Calculated properties

r2SCAN+U predicts that Ba2V(BO3)2 in C2/m has a heat capacity at constant volume (50 K) of 40 J/(mol K), a heat capacity at constant volume (100 K) of 95 J/(mol K), a heat capacity at constant volume (200 K) of 157 J/(mol K), a heat capacity at constant volume (298 K) of 190 J/(mol K), a heat capacity at constant volume (600 K) of 240 J/(mol K) and a heat capacity at constant volume (1000 K) of 260 J/(mol K).
DFT-r2SCAN predicts that V5Mn6Ge in Cmmm has an E_above_hull of 0.0 meV per atom, a cohesive energy of 4.14 eV per atom, a density of states at the Fermi level of 0.39 per eV per atom, a band value of the electronic specific heat coefficient of 10.9 mJ/(mol K²) and a mass per unit volume of 6.74 g/cm³.
DFT-r2SCAN predicts that hexagonal Mg7Mn in P-6m2, No. 187 has an E_above_hull of 44 meV per atom, a cohesive energy of 1.86 eV per atom, a density of states at the Fermi level of 0.39 per eV per atom, a band value of the electronic specific heat coefficient of 7.44 mJ/(mol K²) and a mass per unit volume of 2.18 g/cm³.
PBEsol+DMFT predicts that rhombohedral CrNbCN in R3m, No. 160 has a coefficient of the T-linear term in the electronic heat capacity of 28.128 mJ/(mol K²).
DFT-r2SCAN predicts that tetragonal V5CoPt4 in P4/mmm, No. 123 has an E_above_hull of 58 meV per atom, a cohesive energy of 5.60 eV per atom, a density of states at the Fermi level of 0.69 per eV per atom, a band value of the electronic specific heat coefficient of 16.2 mJ/(mol K²), a mass per unit volume of 13.21 g/cm³ and a ΔH_f (incl. SOC) of -0.513 eV per atom.
PBEsol+DMFT gives Ca2Co3Cd in R-3m a coefficient of the T-linear term in the electronic heat capacity of 107.22 mJ/(mol K²).
r2SCAN+rVV10 predicts that monoclinic Y3CTe2 in C2/c, No. 15 has an E_above_hull of 64 meV per atom, a cohesive energy of 5.50 eV per atom, a density of states at the Fermi level of 0.38 per eV per atom, a band value of the electronic specific heat coefficient of 5.28 mJ/(mol K²), a mass per unit volume of 5.95 g/cm³ and a ΔH_f (incl. SOC) of -1.208 eV per atom.
r2SCAN+U predicts that trigonal BaMn(PO4)2 in P-3, No. 147 has a heat capacity at constant volume (50 K) of 31 J/(mol K), a heat capacity at constant volume (100 K) of 80 J/(mol K), a heat capacity at constant volume (200 K) of 152 J/(mol K), a heat capacity at constant volume (298 K) of 197 J/(mol K), a heat capacity at constant volume (600 K) of 259 J/(mol K) and a heat capacity at constant volume (1000 K) of 283 J/(mol K).